Computed values

| Formula | Space group | Theory | Result |
|---|---|---|---|
| TiMo7 | C2/m | PET-OMAD-S (machine-learned potential) | unit cell volume 244.5 Å³; number of formula units Z 2 |
| Cu3Au-type PtNi3 | - | vdW-DF-cx | unit cell volume (4 atoms) 47.11 Å³ |
| Ba4PdN | C2/m | r2SCAN+rVV10 | unit cell volume 478.8 Å³; number of atoms in the cell 12 |
| In3GaSc2N6 | Cm | DFT (PBEsol) | unit cell volume (Z = 2) 343.7 Å³; volume per atom 14.32 Å³ |
| Pd5Ag2Si3 | P-1 | DFT (r2SCAN) | unit cell volume (80 atoms) 1191 Å³; volume per atom 14.89 Å³ |
| MoPd2Au2 | P-3m1 | DFT (PBEsol) | unit cell volume (5 atoms) 78.32 Å³ |
| NiFe | Pm-3m | DFT (PBEsol) | unit cell volume (Z = 1) 22.14 Å³ |
| L12 PdAu3 | - | rev-vdW-DF2 | unit cell volume 67.40 Å³; number of formula units Z 1; volume per atom 16.85 Å³ |
| alpha-BaZn2As2 | Pnma | r2SCAN+rVV10 | unit cell volume 456.0 Å³; number of atoms in the cell 20; volume per atom 22.80 Å³ |
| Ga3Al | P-6m2 | DFT (PBE) | unit cell volume 73.41 Å³; number of formula units Z 1 |
| CaLaPd2Pt6B2 | P6/mmm | DFT (r2SCAN) | unit cell volume 198.8 Å³; number of formula units Z 1 |
| CaSrZr2O6 | P4/mmm | MACE-MPA-0+D3(BJ) (machine-learned potential) | unit cell volume 143.6 Å³; number of formula units Z 1 |